Calculated properties

Within r2SCAN+U, Ba<sub>10</sub>LaO<sub>13</sub>V (P4mm) is found to have a cell volume V (Z = 1) of 486.0 Å³ and a volume per atom of 19.44 Å³.
Within GGA-PBEsol, AsGa (P6<sub>3</sub>/mmc) is found to have a cell volume V (4 atoms) of 75.97 Å³ and a volume per atom of 18.99 Å³.
Within GGA-PBEsol, Ni<sub>6</sub>PdPt<sub>2</sub> (P4<sub>2</sub>/mnm) is found to have a cell volume V of 216.1 Å³ and a number of formula units Z of 2.
Zr3TiNb2Ge4 (Amm2) was studied in PET-MAD-S 1.6 (machine-learned potential), where its cell volume V equals 359.4 Å³, its number of formula units Z equals 2 and its volume per atom equals 17.97 Å³.
Within GFN1-xTB (tight binding), ZrS2 (P63/mmc) (remark: doubtful: it relaxed to a cell whose proportions differ from the given one's by over 8%) is found to have a cell volume V of 127.0 Å³ and a number of atoms in the cell of 6.
Within r²SCAN, InNaSn<sub>2</sub> (P2<sub>1</sub>2<sub>1</sub>2<sub>1</sub>) is found to have a cell volume V of 480.3 Å³, a number of atoms in the cell of 16 and a volume per atom of 30.02 Å³.
Hg<sub>5</sub>S<sub>2</sub>Te<sub>3</sub> (I4/mmm) was studied in PET-OMAD-S (machine-learned potential), where its cell volume V equals 493.0 Å³ and its number of formula units Z equals 2.
Within HSE, Ge<sub>4</sub>Ru (P3<sub>1</sub>21) is found to have a cell volume V of 257.7 Å³ and a number of atoms in the cell of 15.
CdPd<sub>2</sub>Pt (P4/mmm) was studied in GGA-PBEsol, where its cell volume V (4 atoms) equals 62.35 Å³.
Ba<sub>4</sub>CuPt<sub>2</sub>Sb<sub>4</sub>Zn (Imm2) was studied in r2SCAN+D3(BJ)-ATM, where its cell volume V equals 710.5 Å³ and its number of formula units Z equals 2.
Within PET-OMat-S (machine-learned potential), ScPdAs (F-43m) is found to have a cell volume V (Z = 4) of 231.3 Å³ and a volume per atom of 19.28 Å³.
BaCu<sub>3</sub>Si (R3m) was studied in r2SCAN+SOC, where its cell volume V (hexagonal axes, Z = 3) equals 292.0 Å³.
Within r²SCAN, MnRhGe (Pnma) is found to have a cell volume V (Z = 4) of 178.7 Å³.
Within MACE-MPA-0 (machine-learned potential), HfGeSi2O8 (Pm) is found to have a cell volume V of 114.1 Å³, a number of formula units Z of 1 and a volume per atom of 9.511 Å³.
Within PET-OMat-S (machine-learned potential), CaCd<sub>3</sub> (Pm-3m) is found to have a cell volume V (4 atoms) of 102.9 Å³ and a volume per atom of 25.73 Å³.
rock-salt HgS (Fm-3m) was studied in HSE, where its cell volume V (Z = 4) equals 167.3 Å³.
Within PET-MAD-S 1.6 (machine-learned potential), Ti4InSnC2 (P-6m2) is found to have a cell volume V of 119.9 Å³ and a number of atoms in the cell of 8.
Within SevenNet-l3i5 (machine-learned potential), Bi<sub>4</sub>Mg<sub>5</sub>Sr (P-3m1) is found to have a cell volume V of 309.6 Å³ and a number of formula units Z of 1.
Within r2SCAN+U, F<sub>5</sub>LiTi (C2/c) is found to have a cell volume V (28 atoms) of 364.8 Å³.
Fe<sub>22</sub>O<sub>40</sub>Zn<sub>7</sub> (Cm) was studied in r2SCAN+U, where its cell volume V equals 1496 Å³, its number of atoms in the cell equals 138 and its volume per atom equals 10.84 Å³.
Cs2GeP2 (Ibam) was studied in MACE-MPA-0+D3(BJ) (machine-learned potential), where its cell volume V equals 656.7 Å³ and its number of atoms in the cell equals 20.
FeMnNi<sub>9</sub>Pt (P4mm) was studied in GGA-PBE, where its cell volume V equals 139.1 Å³ and its number of atoms in the cell equals 12.
As<sub>5</sub>HfLa<sub>4</sub> (I4) was studied in GGA-PBEsol, where its cell volume V (Z = 2) equals 525.4 Å³.
C<sub>4</sub>H<sub>8</sub>ClLiO<sub>2</sub> (P2<sub>1</sub>2<sub>1</sub>2<sub>1</sub>) was studied in r2SCAN+rVV10, where its cell volume V (64 atoms) equals 601.0 Å³.